DFT results

Compound	Symmetry	Theory	c-axis CTE at room temperature (r2SCAN) [ppm/°C]
SnONH	C2/m	r2SCAN+rVV10, quasi-harmonic to first order	4.3